Simulation summary

[r²SCAN] FeTi3 (Cmcm, No. 63): ΔH_f = -0.02 eV atom⁻¹
[r²SCAN] Zr3Nb2Ge3 (P4bm): ΔH_f = -0.75 eV atom⁻¹
[r²SCAN] BHf2Rh6 (Fm-3m, No. 225): ΔH_f = -0.91 eV atom⁻¹
[r²SCAN] Mn3W13 (Amm2, No. 38): ΔH_f = 0.11 eV atom⁻¹
[r²SCAN] LaNi2Si2 (I4/mmm, No. 139): ΔH_f = -0.78 eV atom⁻¹
[PET-OMAD-S (machine-learned potential)] ZrAuIn (Cmcm): ΔH_f = -0.45 eV atom⁻¹
[r²SCAN] AgGe2Te3 (C2/m, No. 12), C2/m-ordered: ΔH_f = -0.03 eV atom⁻¹
[PET-OMat-S (machine-learned potential)] Cu2Sb-type AlGeMn (P4/nmm, No. 129): ΔH_f = -0.23 eV atom⁻¹
[r²SCAN] MgRuSi (I4mm): ΔH_f = -0.47 eV atom⁻¹
[HSE] H2HfTe (R3m, No. 160): ΔH_f = -0.61 eV atom⁻¹
[SevenNet-l3i5 (machine-learned potential)] CoGe2Nb2Pt (Pmc21, No. 26): ΔH_f = -0.52 eV atom⁻¹
[RPA@r²SCAN] NbZn2 (I4/mmm, No. 139): ΔH_f = -0.11 eV atom⁻¹
[PET-MAD-S 1.6+D3(BJ) (machine-learned potential)] At4Ca4Cl3F (I-42m, No. 121) (remark: doubtful: it relaxed to a cell whose proportions differ from the given one's by over 8%): ΔH_f = -2.38 eV atom⁻¹
[DFT-LDA] LiAgPb2Te2F2 (P-4m2): ΔH_f = -1.20 eV atom⁻¹
[MS1] TiPtSSe3 (P3m1) (remark: doubtful: it includes the strain energy of another functional's geometry): ΔH_f = -0.82 eV atom⁻¹
[r²SCAN+rVV10] HgNa2S2 (P21/c, No. 14): ΔH_f = -0.90 eV atom⁻¹
[HSE] Nb2O8Pb3 (R-3m, No. 166): ΔH_f = -1.99 eV atom⁻¹
[r²SCAN] BRh3Si (P21/m, No. 11): ΔH_f = -0.56 eV atom⁻¹
[SevenNet-l3i5 (machine-learned potential)] epsilon-Al8Fe5: ΔH_f = -0.34 eV atom⁻¹
[optB88-vdW] Dy2S3 (Pnma, No. 62): ΔH_f = -2.26 eV atom⁻¹
[GGA-PBEsol] GaInO12W3 (P213, No. 198): ΔH_f = -2.02 eV atom⁻¹
[r²SCAN] Y0.25Ta0.75B2 (P6/mmm, No. 191), random alloy: ΔH_f = -0.70 eV atom⁻¹
[PET-OMat-S (machine-learned potential)] NaS2Ti (P-3m1, No. 164): ΔH_f = -1.36 eV atom⁻¹
[r²SCAN+SOC] Al2Pd7Sr3 (R-3m, No. 166): ΔH_f = -0.78 eV atom⁻¹